| Crystal | Symmetry | Functional | Result |
|---|---|---|---|
| Y₃BiO₆ | Cmc2₁, No. 36 | r²SCAN | P_s 36.9 μC cm⁻²; upper bound on the polarization switching barrier 109 meV per atom; upper bound on the polar well depth 109 meV per atom; intrinsic coercive field E_c (upper bound) 71.8 MV/cm; nonpolar reference energy per atom above the polar state 109 meV per atom |
| Dion–Jacobson layered perovskite CsBiNb₂O₇ | - | r²SCAN | P_s 36.0 μC cm⁻²; upper bound on the polarization switching barrier 48.7 meV per atom; upper bound on the polar well depth 48.7 meV per atom; intrinsic coercive field E_c (upper bound) 21.3 MV/cm; nonpolar reference energy per atom above the polar state 48.7 meV per atom |
| AgHgVO4 | C2 | r²SCAN | P_s 3.6 μC cm⁻²; upper bound on the polarization switching barrier 24.4 meV per atom; upper bound on the polar well depth 24.4 meV per atom; nonpolar reference energy per atom above the polar state 24.4 meV per atom |